DFT results

- CaAl₂Se₄ (R3̄m, rhombohedral), temperature: 300, bands: hse06, carriers: holes, doping: 19: AMSET (r2SCAN's bands fitted to HSE06's, with spin-orbit coupling) 1/τ_POP (holes, pure crystal, 300 K) 78.8 per ps, S (AMSET, p = 10¹⁹ cm⁻³, T = 300 K) 283 μV/K